rhombohedral Ta₂C [R3̄m] / r²SCAN+D4 / unit cell volume (hexagonal axes): 124.7 Å³ / number of formula units Z: 3
orthorhombic Si₃C₂Ge [Imm2] / PBEsol / unit cell volume: 156.4 Å³ / number of formula units Z: 2
trigonal TaSnGe₂ [P3m1] / HSE06 / unit cell volume (12 atoms): 282.3 Å³ / volume per atom: 23.52 Å³
HfNH [F-43m] / SevenNet-0 (machine-learned potential) / unit cell volume: 125.0 Å³ / number of atoms in the cell: 12 / volume per atom: 10.42 Å³
cubic InNi₂Ce [Fm3̄m] / optPBE-vdW / unit cell volume (Z = 4): 291.9 Å³
monoclinic Ru₂As₃ [C2/m] / r²SCAN / unit cell volume: 329.4 Å³ / number of atoms in the cell: 20
trigonal RuPbPAs [P3m1] / WC / unit cell volume (Z = 1): 92.03 Å³
orthorhombic CdSr₂BaO₄ [Cmcm] / r²SCAN / unit cell volume (32 atoms): 570.9 Å³
B2 TiCo / revTPSS / unit cell volume: 25.74 Å³ / number of atoms in the cell: 2
trigonal HfSiC₂ [P3m1] / PBE / unit cell volume: 158.9 Å³ / number of formula units Z: 3 / volume per atom: 13.24 Å³
InSbO2 [Imma] / HSE06+D3 / unit cell volume: 274.4 Å³ / number of atoms in the cell: 16 / volume per atom: 17.15 Å³
pyrite-type NiSe2 [Pa-3] / r²SCAN / unit cell volume: 219.7 Å³ / number of formula units Z: 4